Simulation summary

Compound & Space group & System & Functional & γ$_{surf}$ [J/m2] \\
\hline
Co$_7$W & P$\bar{6}$m2, #187 & (30$\bar{3}$1) surface & r2SCAN & 2.65 \\